Simulation summary

DFT (r2SCAN) run on orthorhombic Y2RuIrGa4 intermetallic (Amm2, orthorhombic) finished: absorption of a small sphere in water (400 to 700 nm) = 19 μm²/μm³, absorption of a small sphere in water (700 to 1350 nm) = 6.1 μm²/μm³
r2SCAN+rVV10 run on Ca2Sc2Sb2P (I4/mmm) finished: absorption of a small sphere in water (400 to 700 nm) = 11 μm²/μm³, absorption of a small sphere in water (700 to 1350 nm) = 5.0 μm²/μm³
DFT (r2SCAN) run on monoclinic La2NiSn2 intermetallic (C2/m, monoclinic) finished: absorption of a small sphere in water (400 to 700 nm) = 16 μm²/μm³, absorption of a small sphere in water (700 to 1350 nm) = 6.3 μm²/μm³
DFT (r2SCAN) run on rhombohedral Y8C3NSe3 (R-3m, rhombohedral) finished: absorption of a small sphere in water (400 to 700 nm) = 14 μm²/μm³, absorption of a small sphere in water (700 to 1350 nm) = 7.1 μm²/μm³
DFT (r2SCAN) run on YHf2Ga9 (P4/mmm) finished: absorption of a small sphere in water (400 to 700 nm) = 12 μm²/μm³, absorption of a small sphere in water (700 to 1350 nm) = 3.8 μm²/μm³
DFT (r2SCAN) run on ScZr2N3 (Immm) finished: absorption of a small sphere in water (400 to 700 nm) = 53 μm²/μm³, absorption of a small sphere in water (700 to 1350 nm) = 1.6 μm²/μm³
DFT (r2SCAN) run on monoclinic Ca2LaPt2 intermetallic (P21/m, monoclinic) finished: absorption of a small sphere in water (400 to 700 nm) = 24 μm²/μm³, absorption of a small sphere in water (700 to 1350 nm) = 7.7 μm²/μm³
DFT (r2SCAN) run on trigonal Mg3AgZn8 intermetallic (P3m1, trigonal) finished: absorption of a small sphere in water (400 to 700 nm) = 7.2 μm²/μm³, absorption of a small sphere in water (700 to 1350 nm) = 2.6 μm²/μm³
DFT (r2SCAN) run on hexagonal Zr3RhIrIn3 intermetallic (P-6, hexagonal) finished: absorption of a small sphere in water (400 to 700 nm) = 13 μm²/μm³, absorption of a small sphere in water (700 to 1350 nm) = 4.2 μm²/μm³
DFT (r2SCAN) run on rhombohedral Y2Pd15Ag2 intermetallic (R-3m, rhombohedral) finished: absorption of a small sphere in water (400 to 700 nm) = 17 μm²/μm³, absorption of a small sphere in water (700 to 1350 nm) = 4.8 μm²/μm³
DFT (r2SCAN) run on tetragonal IrGaAl4 intermetallic (I41/amd, tetragonal) finished: absorption of a small sphere in water (400 to 700 nm) = 17 μm²/μm³, absorption of a small sphere in water (700 to 1350 nm) = 6.1 μm²/μm³
DFT (r2SCAN) run on Ni2IrPt (P4/mmm) finished: absorption of a small sphere in water (400 to 700 nm) = 9.9 μm²/μm³, absorption of a small sphere in water (700 to 1350 nm) = 1.8 μm²/μm³
DFT (r2SCAN) run on orthorhombic NiAsSe (Pca21, orthorhombic) finished: absorption of a small sphere in water (400 to 700 nm) = 10 μm²/μm³, absorption of a small sphere in water (700 to 1350 nm) = 5.8 μm²/μm³
DFT (r2SCAN) run on orthorhombic HfCoAl3 intermetallic (Pnma, orthorhombic) finished: absorption of a small sphere in water (400 to 700 nm) = 12 μm²/μm³, absorption of a small sphere in water (700 to 1350 nm) = 6.3 μm²/μm³
DFT (r2SCAN) run on LaPt6Ge3Si (P-6m2) finished: absorption of a small sphere in water (400 to 700 nm) = 14 μm²/μm³, absorption of a small sphere in water (700 to 1350 nm) = 5.8 μm²/μm³
DFT (r2SCAN) run on orthorhombic Y4PtAu3 intermetallic (Pmm2, orthorhombic) finished: absorption of a small sphere in water (400 to 700 nm) = 28 μm²/μm³, absorption of a small sphere in water (700 to 1350 nm) = 5.4 μm²/μm³